r2SCAN meta-GGA predicts that HfCo2Ga in P4/mmm (remark: doubtful: it includes the strain energy of another functional's geometry) has an energy difference ΔE with respect to the Fm-3m ordered configuration of 157.3 meV atom⁻¹.